Task: estimate the DFT (r2SCAN) result for Al2Si2O7 (P21/c).
Answer: magnetic moment per formula unit 0.00 μB